Calculated properties

TaNb14Sb (P4/mmm, No. 123) by r2SCAN meta-GGA → interband ε2 (3 eV) 20, interband ε2 (5 eV) 17
CaIrSb2 (P4/nmm, No. 129) by r2SCAN meta-GGA → states at the Fermi level per eV per atom of its element (Ca 3d) 0.29, states at the Fermi level per eV per atom of its element (Ir 5d) 0.35, states at the Fermi level per eV per atom of its element (Sb 5s) 0.024, states at the Fermi level per eV per atom of its element (Sb 5p) 0.35
C54 TiSi2 (Fddd, No. 70) by r2SCAN, from the Fermi surface → mean plasma frequency 5.33 eV; vs lab value: plasma energy = 4.2 eV (optical)
Er3Ir3Ga8 (Immm, No. 71) by r2SCAN meta-GGA → plasma energy 3.0 eV, root mean square Fermi speed 0.37 ×10⁶ m/s, coupling weighted logarithmic mean phonon energy 13 meV, coupling weighted root mean square phonon energy 16 meV, lambda times mean square phonon energy 120 meV², phonon energy below which half of lambda lies 12 meV
BaCu3 (Pmmn, No. 59) by r2SCAN meta-GGA → colour CIELAB (L*) 80, colour CIELAB (a*) 4, colour CIELAB (b*) 9, colour CIELAB (C*) 10
Sb3As (R-3m, No. 166) by r2SCAN+rVV10 → interband ε2 (0.5 eV) 182, interband ε2 (0.75 eV) 61, interband ε2 (1 eV) 59, interband ε2 (1.25 eV) 47, interband ε2 (1.5 eV) 23, interband ε2 (2 eV) 8.5
CaEu2SbO6 (P2_1/c, No. 14) by r2SCAN meta-GGA → nearest neighbours (Sb–O) 1.98 Å, nearest neighbours (Ca–O) 2.28 Å, nearest neighbours (Eu–O) 2.37 Å
KSnAs (P6_3mc, No. 186) by r2SCAN+rVV10 → rms displacement along one axis at 0 K (K) 0.066 Å, rms displacement along one axis at 0 K (Sn) 0.043 Å, rms displacement along one axis at 0 K (As) 0.047 Å
CuGaMoO5 (Pbca) by r2SCAN meta-GGA → energy of formation -1.76 eV/atom
Ba2Cu2UTe5 (C2/m, No. 12) by r2SCAN+rVV10 → distance to the next valence band of its spin 0.01 eV
AgInGeS4(100) surface (I-4, No. 82) by r2SCAN meta-GGA → surface energy 0.63 J/m2
HfNiCuAl (F-43m, No. 216) by r2SCAN meta-GGA → mean Bader basin volume (Hf) 13.2 Å³, mean Bader basin volume (Ni) 17.6 Å³, mean Bader basin volume (Cu) 16.1 Å³, mean Bader basin volume (Al) 9.7 Å³
CoRuSe2 (P-4m2, No. 115) by r2SCAN+rVV10 → colour CIELAB (L*) 75, colour CIELAB (a*) -4, colour CIELAB (b*) 6, colour CIELAB (C*) 8
1:2 ordered perovskite Ba3MgNb2O9 by DD-RSH-CAM with spin-orbit coupling → computed band gap 5.36 eV
Rb2LiTlI4 (P2/m) by AK13 (remark: doubtful) → hole mass (harmonic mean over directions) 1.358 m_e
34.6HfO2–32.4ZrO2–11.7La2O3–21.2TiO2 glass (mol%) by r2SCAN+rVV10 (remark: a learned potential made the glass) → density 6.64 g/cm³
Sr4O(SeO3)Se2 (Pm, No. 6) by r2SCAN meta-GGA (remark: signs depend on the cell's orientation) → second-harmonic coefficient (d32) 6.33 pm/V, second-harmonic coefficient (d33) 2.94 pm/V, second-harmonic coefficient (d11) 0.61 pm/V, second-harmonic coefficient (d31) -0.46 pm/V, second-harmonic coefficient (d12) 0.45 pm/V, second-harmonic coefficient (d13) 0.28 pm/V
half-Heusler ScPdBi (F-43m) by r2SCAN meta-GGA → energy above hull 0.0 meV/atom, cohesive energy 4.38 eV/atom, density 8.84 g/cm³, formation energy with spin-orbit coupling -0.865 eV/atom
NdZn3 (Pnma, No. 62) by r2SCAN meta-GGA → elastic constant (C11) 88.3 GPa, elastic constant (C12) 57.4 GPa, elastic constant (C13) 51.7 GPa, elastic constant (C22) 135 GPa, elastic constant (C23) 37.5 GPa, elastic constant (C33) 118 GPa
Pt2Pd (I4/mmm, No. 139), neutral Pd monovacancy, 27-atom host supercell by r2SCAN+SOC → density of states within about 0.4 eV of the Fermi level 1.343 states/eV per atom
TiIr7 (Fm-3m, No. 225) by r2SCAN meta-GGA → states at Fermi level with spin-orbit coupling 0.62 per eV per atom, cohesive energy with spin-orbit coupling 6.58 eV/atom
Ca2MgO3 (P-3m1, No. 164), Li-on-Ca substitution by r2SCAN with HSE06 band edges (remark: further charges may be stable) → zero phonon line (electron capture at charge 0) 4.67 eV, relaxation energy (electron capture at charge 0) 1.15 eV, mean phonon energy (electron capture at charge 0) 57 meV, lower bound on the Huang Rhys factor (electron capture at charge 0) 20.3, classical barrier to nonradiative capture (electron capture at charge 0) 2.70 eV, emission peak if radiative (electron capture at charge 0) 3.52 eV
Cd3Zn2S4Te (Imm2, No. 44) by SevenNet-l3i5 (machine-learned potential) → energy of formation -0.63 eV/atom
Ti5CN4 (I4/m, No. 87) by r2SCAN meta-GGA → energy of formation -1.77 eV/atom
Tl2BaMo2O8 (R-3m) by r2SCAN + SOC → valence spin splitting 0.00 meV, valence spin splitting coefficient α 0.00 eV Å, conduction spin splitting 0.00 meV, conduction spin splitting coefficient α 0.00 eV Å
W2MoSe2S4 (P-6m2, No. 187) by r2SCAN+rVV10 → highest mode slope 3.7 cm-1/GPa, highest mode Gruneisen parameter 0.31, least Gruneisen parameter of modes from 50 cm-1 0.16, bulk modulus 36 GPa
BaNiF6 (R-3m, No. 166) by r2SCAN+U → bulk over shear modulus 2.46, longitudinal sound speed 4.12 km/s, transverse sound speed 2.11 km/s, mean sound speed 2.37 km/s, Debye temperature 295 K, minimum lattice thermal conductivity 0.81 W/(m K)
Sr2AlGe3 (Pnma, No. 62) by r2SCAN meta-GGA → energy of formation -0.58 eV/atom
Sc5Co4Ni (P4/mmm, No. 123), +1.6% axial strain in the [100] direction by SevenNet-l3i5 (machine-learned potential) → volume 15.4 Å³/atom
BPS4 (I222), Ge on B's site, in the growth that favours it most by r2SCAN+rVV10 with HSE06 band edges → formation energy with Fermi level at valence band top (charge +1) -0.19 eV, formation energy with Fermi level at valence band top (charge 0) 1.48 eV, formation energy with Fermi level at valence band top (charge -1) 3.40 eV
Ba2HfO4 (I4/mmm), N on O's site, site 4c at 0 0.5 0 by r2SCAN with HSE06 band edges → unpaired electrons (charge 0) 1, unpaired electrons (charge -1) 0.00
Ti3MoN4 (Pm-3m, No. 221) by r2SCAN meta-GGA → bulk modulus 312 GPa